vdW-DF-C09 predicts that intermetallic CoNi₂Ag₃ in No. 8 (remark: another spin order may be lower) has a net magnetic moment of 2.59 μB per formula unit.

r²SCAN predicts that intermetallic UCo₁₅Ga₁₆ in No. 225 (remark: the magnetic order is undecided) has a total magnetic moment of 8.80 μB per formula unit.